Calculated properties

| Crystal | Case | Method | Remark | Result |
|---|---|---|---|---|
| amorphous hafnium-silicon-nitrogen-oxygen (18.2 at.% Hf, 18.2 at.% Si, 18.2 at.% N and 45.5 at.% O) | holes trapped by the film itself, site-averaged | DFT-HSE06 | this method failed its lab check in oxides; a learned potential made the glass | effective correlation energy U_eff at q = +1 -0.02 eV |
| amorphous zirconium-aluminum-oxygen (18.2 at.% Zr, 18.2 at.% Al and 63.6 at.% O) | vanadium replacing Zr, site-averaged | DFT-HSE06 | this method failed its lab check; a learned potential made the glass | effective correlation energy U_eff at q = 0 0.98 eV; effective correlation energy U_eff at q = -1 1.61 eV |
| amorphous aluminum-hafnium-oxygen (25 at.% Al, 12.5 at.% Hf and 62.5 at.% O) | interstitial N, site-averaged | DFT-HSE06 | this method failed its lab check; a learned potential made the glass | effective correlation energy U_eff at q = 0 0.47 eV; effective correlation energy U_eff at q = -1 1.20 eV; effective correlation energy U_eff at q = -2 -0.75 eV |
| amorphous tantalum-oxygen (28.6 at.% Ta and 71.4 at.% O) | O-site vacancy, site-averaged | DFT-HSE06 | this method failed its lab check; a learned potential made the glass | effective correlation energy U_eff at q = +1 -0.15 eV; effective correlation energy U_eff at q = 0 0.51 eV; effective correlation energy U_eff at q = -1 -0.12 eV |
| amorphous hafnium-silicon-oxygen (16.7 at.% Hf, 16.7 at.% Si and 66.7 at.% O) | Fe replacing Si, site-averaged | DFT-HSE06 | this method failed its lab check; a learned potential made the glass | effective correlation energy U_eff at q = -1 2.64 eV; effective correlation energy U_eff at q = -2 1.60 eV |
| amorphous lanthanum-aluminum-oxygen (20 at.% La, 20 at.% Al and 60 at.% O) | N replacing O, site-averaged | DFT-HSE06 | this method failed its lab check; a learned potential made the glass | effective correlation energy U_eff at q = 0 0.05 eV |
| amorphous hafnium-oxygen (33.3 at.% Hf and 66.7 at.% O) | Ru replacing Hf, site-averaged | DFT-HSE06 | this method failed its lab check; a learned potential made the glass | effective correlation energy U_eff at q = 0 0.98 eV; effective correlation energy U_eff at q = -1 0.66 eV |
| amorphous aluminum-nitrogen-oxygen (42.9 at.% Al, 14.3 at.% N and 42.9 at.% O) | C replacing Al, site-averaged | DFT-HSE06 | this method failed its lab check in oxides; a learned potential made the glass | effective correlation energy U_eff at q = 0 -1.22 eV |